Computed values

We ran DFT (r2SCAN) on SrPd4Zn2Al (R-3m) and found that its EFG tensor eigenvalue V<sub>zz</sub> for Sr is -8.31 ×10²¹ V/m², its EFG asymmetry (Sr) is 0.00, its modulus of the strontium nuclear quadrupole coupling e²Qq/h is 61.3 MHz, its max. NQR freq. (Sr) is 10.2 MHz, its EFG tensor eigenvalue V<sub>zz</sub> for Zn is 4.13 ×10²¹ V/m² and its EFG asymmetry (Zn) is 0.00.
We ran r2SCAN+rVV10 on rhombohedral CuSbSe<sub>2</sub> (R3m, no. 160) and found that its EFG tensor eigenvalue V<sub>zz</sub> for Cu is 10.1 ×10²¹ V/m², its EFG asymmetry (Cu) is 0.00, its modulus of the copper nuclear quadrupole coupling e²Qq/h is 53.5 MHz, its max. NQR freq. (Cu) is 26.7 MHz, its EFG tensor eigenvalue V<sub>zz</sub> for Sb is 0.04 ×10²¹ V/m² and its EFG asymmetry (Sb) is 0.00.
We ran r2SCAN+rVV10 on C13H21NO4S (C2) and found that its EFG tensor eigenvalue V<sub>zz</sub> for N is -11.6 ×10²¹ V/m², its EFG asymmetry (N) is 0.20, its modulus of the nitrogen nuclear quadrupole coupling e²Qq/h is 5.74 MHz, its max. NQR freq. (N) is 4.59 MHz, its EFG tensor eigenvalue V<sub>zz</sub> for S is 3.60 ×10²¹ V/m² and its EFG asymmetry (S) is 0.64.
When orthorhombic ScAsO<sub>4</sub> (Cmcm, no. 63) is calculated with DFT (r2SCAN), the EFG tensor eigenvalue V<sub>zz</sub> for Sc is -5.60 ×10²¹ V/m², the EFG asymmetry (Sc) is 0.48, the modulus of the scandium nuclear quadrupole coupling e²Qq/h is 29.8 MHz, the max. NQR freq. (Sc) is 6.23 MHz, the EFG tensor eigenvalue V<sub>zz</sub> for As is -5.20 ×10²¹ V/m² and the EFG asymmetry (As) is 0.57.
When AgPdAsO6 (P-31c) is calculated with DFT (r2SCAN), the EFG tensor eigenvalue V<sub>zz</sub> for O is -14.4 ×10²¹ V/m², the EFG asymmetry (O) is 0.10, the modulus of the oxygen nuclear quadrupole coupling e²Qq/h is 8.94 MHz and the max. NQR freq. (O) is 2.68 MHz.
When tetragonal IrMo<sub>3</sub>V<sub>4</sub> (P4/mmm, no. 123) is calculated with DFT (r2SCAN), the EFG tensor eigenvalue V<sub>zz</sub> for V is 0.24 ×10²¹ V/m², the EFG asymmetry (V) is 0.72, the modulus of the vanadium nuclear quadrupole coupling e²Qq/h is 0.299 MHz and the max. NQR freq. (V) is 0.061 MHz.
When KAuIn3 (I4mm) is calculated with DFT (r2SCAN), the EFG tensor eigenvalue V<sub>zz</sub> for K is 0.95 ×10²¹ V/m², the EFG asymmetry (K) is 0.00, the modulus of the potassium nuclear quadrupole coupling e²Qq/h is 1.38 MHz and the max. NQR freq. (K) is 0.691 MHz.
When tetragonal Ag<sub>4</sub>Sc<sub>5</sub>Y (P4/mmm, no. 123) is calculated with DFT (r2SCAN), the EFG tensor eigenvalue V<sub>zz</sub> for Y is -0.61 ×10²¹ V/m² and the EFG asymmetry (Y) is 0.00.
We ran DFT (r2SCAN) on triclinic Ga<sub>2</sub>Au<sub>8</sub>Mn (P-1, no. 2) and found that its EFG tensor eigenvalue V<sub>zz</sub> for Mn is 5.14 ×10²¹ V/m², its EFG asymmetry (Mn) is 0.22, its modulus of the manganese nuclear quadrupole coupling e²Qq/h is 41.0 MHz, its max. NQR freq. (Mn) is 12.2 MHz, its EFG tensor eigenvalue V<sub>zz</sub> for Ga is -2.61 ×10²¹ V/m² and its EFG asymmetry (Ga) is 0.82.
When cubic Ga<sub>2</sub>Pt<sub>2</sub>O<sub>7</sub> (Fd-3m, no. 227) is calculated with DFT (r2SCAN), the EFG tensor eigenvalue V<sub>zz</sub> for Ga is -3.97 ×10²¹ V/m², the EFG asymmetry (Ga) is 0.00, the modulus of the gallium nuclear quadrupole coupling e²Qq/h is 16.4 MHz and the max. NQR freq. (Ga) is 8.20 MHz.
When tetragonal In<sub>3</sub>ZnMg<sub>4</sub> (P4/mmm, no. 123) is calculated with DFT (r2SCAN), the EFG tensor eigenvalue V<sub>zz</sub> for Zn is -0.33 ×10²¹ V/m², the EFG asymmetry (Zn) is 0.00, the modulus of the zinc nuclear quadrupole coupling e²Qq/h is 0.972 MHz and the max. NQR freq. (Zn) is 0.292 MHz.
We ran DFT (r2SCAN) on Pd6SnAs (P4/mmm) and found that its EFG tensor eigenvalue V<sub>zz</sub> for Sn is -0.28 ×10²¹ V/m², its EFG asymmetry (Sn) is 0.00, its EFG tensor eigenvalue V<sub>zz</sub> for As is 1.83 ×10²¹ V/m², its EFG asymmetry (As) is 0.00, its modulus of the arsenic nuclear quadrupole coupling e²Qq/h is 13.8 MHz and its max. NQR freq. (As) is 6.90 MHz.
When tetragonal Ti<sub>3</sub>ZrPb<sub>4</sub>O<sub>12</sub> (I4mm, no. 107) is calculated with DFT (r2SCAN), the EFG tensor eigenvalue V<sub>zz</sub> for Pb is -9.76 ×10²¹ V/m², the EFG asymmetry (Pb) is 0.01, the EFG tensor eigenvalue V<sub>zz</sub> for Zr is 6.58 ×10²¹ V/m², the EFG asymmetry (Zr) is 0.00, the modulus of the zirconium nuclear quadrupole coupling e²Qq/h is 28.0 MHz and the max. NQR freq. (Zr) is 8.40 MHz.
We ran r2SCAN+rVV10 on rhombohedral Pb<sub>9</sub>Cl<sub>2</sub>O<sub>8</sub>F<sub>16</sub> (R-3, no. 148) and found that its EFG tensor eigenvalue V<sub>zz</sub> for Cl is 0.46 ×10²¹ V/m², its EFG asymmetry (Cl) is 0.00, its modulus of the chlorine nuclear quadrupole coupling e²Qq/h is 0.915 MHz and its max. NQR freq. (Cl) is 0.458 MHz.
We ran r2SCAN+rVV10 on monoclinic C<sub>8</sub>H<sub>12</sub>NO<sub>5</sub>PS<sub>2</sub> (P2<sub>1</sub>/m, no. 11) and found that its EFG tensor eigenvalue V<sub>zz</sub> for P is -4.50 ×10²¹ V/m², its EFG asymmetry (P) is 0.85, its EFG tensor eigenvalue V<sub>zz</sub> for N is -8.59 ×10²¹ V/m², its EFG asymmetry (N) is 0.41, its modulus of the nitrogen nuclear quadrupole coupling e²Qq/h is 4.25 MHz and its max. NQR freq. (N) is 3.62 MHz.
When CaFe2Si3 (Cmcm) is calculated with DFT (r2SCAN), the EFG tensor eigenvalue V<sub>zz</sub> for Ca is -1.59 ×10²¹ V/m², the EFG asymmetry (Ca) is 0.34, the modulus of the calcium nuclear quadrupole coupling e²Qq/h is 1.57 MHz, the max. NQR freq. (Ca) is 0.332 MHz, the EFG tensor eigenvalue V<sub>zz</sub> for Fe is 1.73 ×10²¹ V/m² and the EFG asymmetry (Fe) is 0.67.
We ran r2SCAN+rVV10 on rhombohedral Cu<sub>3</sub>K<sub>2</sub>CsAs<sub>2</sub> (R-3m, no. 166) and found that its EFG tensor eigenvalue V<sub>zz</sub> for As is 1.07 ×10²¹ V/m², its EFG asymmetry (As) is 0.00, its modulus of the arsenic nuclear quadrupole coupling e²Qq/h is 8.03 MHz and its max. NQR freq. (As) is 4.01 MHz.
When monoclinic CsSeO<sub>2</sub>F (P2<sub>1</sub>/m, no. 11) is calculated with r2SCAN+rVV10, the EFG tensor eigenvalue V<sub>zz</sub> for Cs is -2.87 ×10²¹ V/m², the EFG asymmetry (Cs) is 0.38, the modulus of the cesium nuclear quadrupole coupling e²Qq/h is 0.238 MHz, the max. NQR freq. (Cs) is 0.050 MHz, the EFG tensor eigenvalue V<sub>zz</sub> for Se is -39.5 ×10²¹ V/m² and the EFG asymmetry (Se) is 0.85.
We ran r2SCAN+rVV10 on Sr3PdAs4 (Immm) and found that its EFG tensor eigenvalue V<sub>zz</sub> for As is 25.0 ×10²¹ V/m², its EFG asymmetry (As) is 0.70, its modulus of the arsenic nuclear quadrupole coupling e²Qq/h is 188 MHz and its max. NQR freq. (As) is 101 MHz.
When Ca2Pt4AgSb3 (P-4m2) is calculated with DFT (r2SCAN), the EFG tensor eigenvalue V<sub>zz</sub> for Ca is 0.36 ×10²¹ V/m², the EFG asymmetry (Ca) is 0.27, the modulus of the calcium nuclear quadrupole coupling e²Qq/h is 0.352 MHz, the max. NQR freq. (Ca) is 0.075 MHz, the EFG tensor eigenvalue V<sub>zz</sub> for Ag is 3.55 ×10²¹ V/m² and the EFG asymmetry (Ag) is 0.00.
We ran r2SCAN+U on orthorhombic Mn<sub>2</sub>NiO<sub>4</sub> (Fdd2, no. 43) and found that its EFG tensor eigenvalue V<sub>zz</sub> for Ni is 6.06 ×10²¹ V/m², its EFG asymmetry (Ni) is 0.99, its modulus of the nickel nuclear quadrupole coupling e²Qq/h is 23.7 MHz, its max. NQR freq. (Ni) is 13.7 MHz, its EFG tensor eigenvalue V<sub>zz</sub> for Mn is 1.20 ×10²¹ V/m² and its EFG asymmetry (Mn) is 0.95.
When hexagonal Sn<sub>2</sub>ZnAuBa<sub>2</sub> (P-6m2, no. 187) is calculated with DFT (r2SCAN), the EFG tensor eigenvalue V<sub>zz</sub> for Ba is -3.63 ×10²¹ V/m², the EFG asymmetry (Ba) is 0.00, the modulus of the barium nuclear quadrupole coupling e²Qq/h is 20.7 MHz, the max. NQR freq. (Ba) is 10.3 MHz, the EFG tensor eigenvalue V<sub>zz</sub> for Zn is 8.74 ×10²¹ V/m² and the EFG asymmetry (Zn) is 0.00.
When orthorhombic Bi<sub>2</sub>ZnCa<sub>2</sub> (Cmc2<sub>1</sub>, no. 36) is calculated with r2SCAN+rVV10, the EFG tensor eigenvalue V<sub>zz</sub> for Zn is 1.82 ×10²¹ V/m², the EFG asymmetry (Zn) is 0.56, the modulus of the zinc nuclear quadrupole coupling e²Qq/h is 5.36 MHz and the max. NQR freq. (Zn) is 1.53 MHz.
We ran r2SCAN+U on monoclinic Na<sub>2</sub>FeCO<sub>7</sub>P (P2<sub>1</sub>/m, no. 11) and found that its EFG tensor eigenvalue V<sub>zz</sub> for C is 3.00 ×10²¹ V/m², its EFG asymmetry (C) is 0.36, its EFG tensor eigenvalue V<sub>zz</sub> for P is -1.35 ×10²¹ V/m² and its EFG asymmetry (P) is 0.29.